Calculated properties

Q: What does DFT (r2SCAN) give for Ga₃Ru₂Ni (P4/mmm, no. 123)?
A: The distance to the convex hull is 44 meV per atom, the cohesive energy is 4.66 eV per atom, the DOS at the Fermi level is 0.47 per eV per atom, the Sommerfeld parameter γ from the bare DOS at EF is 6.72 mJ/(mol K²) and the density is 9.99 g cm⁻³.

Q: What does DFT (r2SCAN) give for Eu3Si2S8 (R-3c)?
A: The distance to the convex hull is 0.0 meV per atom, the cohesive energy is 4.62 eV per atom, the DOS at the Fermi level is 0.85 per eV per atom, the Sommerfeld parameter γ from the bare DOS at EF is 26.0 mJ/(mol K²) and the density is 4.14 g cm⁻³.

Q: What does DFT (r2SCAN) give for W₄Nb₂Si₅ (Ibam, no. 72)?
A: The distance to the convex hull is 56 meV per atom, the cohesive energy is 6.51 eV per atom, the DOS at the Fermi level is 0.56 per eV per atom, the Sommerfeld parameter γ from the bare DOS at EF is 14.6 mJ/(mol K²), the density is 10.95 g cm⁻³ and the heat of formation with spin-orbit effects included is -0.308 eV per atom.

Q: What does DFT (r2SCAN) give for CoCr₈ (I4/mmm, no. 139)?
A: The distance to the convex hull is 72 meV per atom, the cohesive energy is 3.55 eV per atom, the DOS at the Fermi level is 0.53 per eV per atom, the Sommerfeld parameter γ from the bare DOS at EF is 11.16 mJ/(mol K²) and the density is 6.94 g cm⁻³.

Q: What does DFT (r2SCAN) give for PtDyGe (Pnma, no. 62) (remark: 4f levels left out)?
A: The distance to the convex hull is 8 meV per atom, the DOS at the Fermi level is 0.40 per eV per atom, the Sommerfeld parameter γ from the bare DOS at EF is 2.82 mJ/(mol K²), the density is 12.38 g cm⁻³ and the heat of formation with spin-orbit effects included is -1.225 eV per atom.

Q: What does DFT (r2SCAN) give for Ir₅La₇ (C2/m, no. 12)?
A: The distance to the convex hull is 9 meV per atom, the cohesive energy is 6.01 eV per atom, the DOS at the Fermi level is 0.60 per eV per atom, the Sommerfeld parameter γ from the bare DOS at EF is 16.9 mJ/(mol K²), the density is 9.57 g cm⁻³ and the heat of formation with spin-orbit effects included is -0.701 eV per atom.

Task: estimate the DFT (r2SCAN) result for Pd₆MnV (P4/mmm, no. 123).
Answer: distance to the convex hull 0.0 meV per atom, cohesive energy 4.40 eV per atom, DOS at the Fermi level 0.65 per eV per atom, Sommerfeld parameter γ from the bare DOS at EF 12.32 mJ/(mol K²) and density 10.51 g cm⁻³

Task: estimate the DFT (r2SCAN) result for GaB₂N₂P (I4̄m2, no. 119).
Answer: standard entropy at 298.15 K 64.80 J/(mol K)

Q: What does DFT (r2SCAN) give for Co4Al11 (P-1)?
A: The distance to the convex hull is 75 meV per atom, the cohesive energy is 4.21 eV per atom, the DOS at the Fermi level is 0.34 per eV per atom, the Sommerfeld parameter γ from the bare DOS at EF is 12.2 mJ/(mol K²) and the density is 4.38 g cm⁻³.

Task: estimate the DFT (r2SCAN) result for ZnPd₂ (Pnma, no. 62).
Answer: distance to the convex hull 0.0 meV per atom, cohesive energy 3.70 eV per atom, DOS at the Fermi level 0.23 per eV per atom, Sommerfeld parameter γ from the bare DOS at EF 1.59 mJ/(mol K²) and density 10.75 g cm⁻³

Q: What does PBEsol+DMFT give for a film with its surfaces parallel to the (100) planes of AgPd₂Ti₂ (thickness ≈ 15 Å, indices referred to the ordered cell)?
A: The Sommerfeld parameter γ is 19.395 mJ/(mol K²).

Q: What does r2SCAN+U give for UCaKCl₆ (P3̄1c, no. 163)?
A: The isochoric molar heat capacity at 50 K is 96.3 J/(mol K), the isochoric molar heat capacity at 100 K is 161.1 J/(mol K), the isochoric molar heat capacity at 200 K is 203.4 J/(mol K), the isochoric molar heat capacity at 298 K is 214.2 J/(mol K), the isochoric molar heat capacity at 600 K is 222.3 J/(mol K) and the isochoric molar heat capacity at 1000 K is 223.2 J/(mol K).

Task: estimate the DFT (r2SCAN) result for Ga₂La₃Ge₂ (C2/m, no. 12).
Answer: distance to the convex hull 29 meV per atom, cohesive energy 4.48 eV per atom, DOS at the Fermi level 0.53 per eV per atom, Sommerfeld parameter γ from the bare DOS at EF 8.82 mJ/(mol K²) and density 6.41 g cm⁻³

Q: What does r2SCAN+rVV10 give for Ba5SeS4 (Immm)?
A: The vibrational contribution to the entropy at 50 K is 57 J/(mol K), the vibrational contribution to the entropy at 100 K is 160 J/(mol K), the vibrational contribution to the entropy at 200 K is 308 J/(mol K), the vibrational contribution to the entropy at 298 K is 403 J/(mol K), the vibrational contribution to the entropy at 600 K is 574 J/(mol K) and the vibrational contribution to the entropy at 1000 K is 700 J/(mol K).

Task: estimate the DFT (r2SCAN) result for GaIrSc₂ (Fm3̄m, no. 225).
Answer: distance to the convex hull 39 meV per atom, cohesive energy 5.37 eV per atom, DOS at the Fermi level 0.44 per eV per atom, Sommerfeld parameter γ from the bare DOS at EF 4.16 mJ/(mol K²), density 8.32 g cm⁻³ and heat of formation with spin-orbit effects included -0.858 eV per atom

Q: What does DFT (r2SCAN) give for Cu₂Ir₂Ni₇ (P1̄, no. 2)?
A: The distance to the convex hull is 52 meV per atom, the cohesive energy is 4.92 eV per atom, the DOS at the Fermi level is 0.92 per eV per atom, the Sommerfeld parameter γ from the bare DOS at EF is 23.9 mJ/(mol K²), the density is 12.1 g cm⁻³ and the heat of formation with spin-orbit effects included is 0.040 eV per atom.